Simulation summary

CSe<sub>2</sub> in Pa-3 (at p = 0.5 GPa) was studied in G0W0+BSE, where its binding energy of the lowest zero-momentum exciton equals 2.053 eV, its optical gap (lowest bright exciton) equals 2.872 eV and its n<sub>BSE</sub>(589 nm) equals 1.987. TaCo2Zn in Fm-3m was studied in r2SCAN, where its largest local moment equals 1.27 μB, its spontaneous magnetization equals 0.00 T, its absolute spin polarisation at the Fermi level equals 0.00 % and its lowest energy among non-FM spin configurations, referenced to FM equals -72 meV per magnetic atom. Within r2SCAN, Ca3HfNb3N8 in R-3m is found to have a width of the photon-energy range with hyperbolic dispersion of 0.00 eV and an average imaginary part of the interband relative permittivity (800–2500 nm) of 1.3. Within r2SCAN+rVV10, CsAcSiSe<sub>4</sub> in P2<sub>1</sub>/m is found to have a Si-site V<sub>zz</sub> of -1.10 ×10²¹ V/m² and an asymmetry parameter of the electric field gradient at Si of 0.73. Within r2SCAN, Pd<sub>4</sub>Sn in Fdd2 is found to have an avg. Bader vol. (Pd) of 16.1 Å³ and an avg. Bader vol. (Sn) of 15.6 Å³. Within HSE06, Cs<sub>2</sub>TlCdGaTe<sub>4</sub> in P2<sub>1</sub>2<sub>1</sub>2<sub>1</sub> is found to have a theoretical smallest direct band-gap energy E<sub>g</sub>,dir of 2.19 eV, a ρ<sub>calc</sub> of 5.17 g cm⁻³ and an energy above the lowest-energy combination of other phases of 11 meV/atom. Within r2SCAN, Y<sub>2</sub>NpN<sub>4</sub> in Pbam is found to have a bulk-to-shear modulus ratio of 2.04, a longitudinal sound velocity v<sub>L</sub> of 6.00 km s⁻¹, a speed of sound (transverse waves) of 3.27 km s⁻¹, a Debye sound velocity v<sub>D</sub> of 3.65 km s⁻¹, a Debye temp. of 451 K and a minimum lattice thermal conductivity of 1.2 W/mK. ZnSiAsP in I2<sub>1</sub>2<sub>1</sub>2<sub>1</sub> was studied in r2SCAN, where its lattice contribution to the thermal conductivity at 300 K, maximized over direction (Boltzmann equation, r2SCAN functional) equals 20.62 W/mK. VRh<sub>2</sub>Ir in Cmcm was studied in r2SCAN, where its ρ<sub>calc</sub> equals 13.78 g cm⁻³, its cohesion energy equals 6.14 eV/atom and its DOS at the Fermi level equals 0.478 per eV per atom. ZnTe in P6<sub>4</sub>22 (+1.2% equibiaxial strain in (11-20)) was studied in r2SCAN, where its energy relative to the unstrained structure equals 2.427 meV/atom and its ⟨σ<sub>∥</sub>⟩ (tension positive) equals 1.239 GPa. NaBa3NpO6 in R-3c was studied in r2SCAN, where its formation energy equals -2.98 eV/atom. The (0 0 1) facet of LiCaSb in Pnma (film thickness 16.4 Å) was studied in WC, where its surface ionization energy equals 2.24 eV. Within r2SCAN, Cu<sub>3</sub>TaTeS<sub>3</sub> in R3m is found to have a bulk modulus K of 42 GPa. Mo substituting for V in KVCl6 in F-43m (1 in 4) was studied in PBEsol+DMFT, where its max. long-lived d moment (PM state) equals 0.895 μB and its maximum short-time (τ = 0) d-shell moment equals 1.809 μB. Zr<sub>3</sub>NbTi<sub>2</sub>Ge<sub>4</sub> in Amm2 was studied in PBEsol, where its formation energy equals -0.79 eV/atom. Au<sub>3</sub>Sb<sub>2</sub>F<sub>18</sub> in P2<sub>1</sub>/c was studied in HSE06, where its high-frequency dielectric constant ε<sub>∞</sub> equals 2.61, its RI equals 1.62, its birefringence Δn equals 0.163, its sub-bandgap reflectance equals 0.055 and its electronic polarizability α<sub>e</sub> equals 26.7 Å³ per formula unit. CAl<sub>4</sub>Cl<sub>6</sub>O in R3m was studied in r2SCAN+D3(BJ), where its lowest zone-center optical phonon frequency (negative if imaginary) equals -95.65 1/cm. Within r2SCAN, Zr<sub>4</sub>AuGe in P4/mcc is found to have a D(E<sub>F</sub>) of 0.93 per eV per atom. Within HSE06, In<sub>3</sub>Al<sub>2</sub>AsSb<sub>4</sub> in Imm2 (in the In<sub>3</sub>Ga<sub>2</sub>AsSb<sub>4</sub> lattice) is found to have a theoretical bandgap energy of 0.79 eV. Within r2SCAN, FeNiPd<sub>6</sub> in P4/mmm is found to have a resistivity × MFP, worst axis of 10.5 ×10⁻¹⁶ Ω m² and a degree of spin polarization of the current of 55 %. La<sub>15</sub>Ni<sub>8</sub>O<sub>32</sub> in Cm was studied in HSE06, where its theoretical bandgap energy equals 0.00 eV. Within r2SCAN+rVV10, Na3Sr2PaTe6 in C2/m is found to have an E<sub>hull</sub> of 1 meV/atom, a cohesion energy of 3.86 eV/atom, a ρ<sub>calc</sub> of 5.11 g cm⁻³ and a formation enthalpy with spin-orbit coupling of -1.430 eV/atom. Within r2SCAN+rVV10, Na<sub>2</sub>MnTe<sub>3</sub> in C2/m is found to have a Mn-3d N(E<sub>F</sub>) per eV per Mn atom of 0.13, a Te-5s N(E<sub>F</sub>) per eV per Te atom of 0.008 and a Te-5p N(E<sub>F</sub>) per eV per Te atom of 0.34. Hf<sub>5</sub>MnZn<sub>4</sub> in P4/mmm was studied in r2SCAN, where its theoretical bandgap energy equals 0.00 eV. SrCaNi<sub>2</sub>As<sub>2</sub> in P-3m1 was studied in r2SCAN, where its bulk modulus K equals 78 GPa. Within r2SCAN, TiV<sub>5</sub> in P-1 is found to have an atomic volume of 14.0 Å^3/atom. Within r2SCAN+rVV10, Ba<sub>2</sub>AsCl in R-3m is found to have a bulk modulus K of 30 GPa. C<sub>7</sub>H<sub>11</sub>ClN<sub>2</sub>OS in C2 was studied in r2SCAN+rVV10, where its O-site V<sub>zz</sub> equals -16.5 ×10²¹ V/m², its asymmetry parameter of the electric field gradient at O equals 0.96, its abs(C<sub>Q</sub>) for O equals 10.2 MHz, its highest ν<sub>NQR</sub>(O) equals 2.72 MHz, its S-site V<sub>zz</sub> equals -23.6 ×10²¹ V/m² and its asymmetry parameter of the electric field gradient at S equals 0.83. Within r2SCAN, Lu<sub>3</sub>Cu<sub>3</sub>Ga<sub>8</sub> in Immm is found to have a shear modulus of 53.0 GPa, a modulus of elasticity of 135 GPa, a Poisson ratio (ν) of 0.27, a ρ<sub>calc</sub> of 9.07 g cm⁻³, a modulus of hydrostatic compression of 97.1 GPa and a universal anisotropy of 0.97. Within r2SCAN+U, β-NaFeO<sub>2</sub> is found to have an ω<sub>max</sub> of 735 1/cm, a maximum ω<sub>LO</sub>(Γ) of 735 1/cm, a DOS-weighted average phonon frequency ω<sub>av</sub> of 327 1/cm, a first-moment Debye temperature of 628 K, a width of the widest forbidden frequency range between phonon bands of 82 1/cm and an E<sub>ZPE</sub> of 60.9 meV/atom. Nb<sub>2</sub>As in Pnma was studied in r2SCAN, where its atomic volume equals 17.0 Å^3/atom. Nb<sub>12</sub>MoAl<sub>3</sub> in Pmmm was studied in r2SCAN, where its resistivity × MFP, worst axis equals 18.3 ×10⁻¹⁶ Ω m².